Calculated properties

the strontium yttrium tin antimonide SrYSnSb$_3$ [P$\bar{3}$m1, #164] was studied in r2SCAN+rVV10, where its unit cell volume equals 763.7 Å³, its number of atoms in the cell equals 24 and its volume per atom equals 31.82 Å³.